Calculated properties

| compound | symmetry | theory | result | experimental value |
|---|---|---|---|---|
| MgO | Ibam, no. 72 | r2SCAN meta-GGA | incompressibility 128 GPa | MgO (Fm-3m): bulk modulus 162.8 GPa (298 K, isothermal) |
| PtS2 | P63mc | HSE06+D3(BJ) | calculated band gap 1.53 eV | PtS2 (P-3m1): band gap 0.95 eV (layer-type structure) |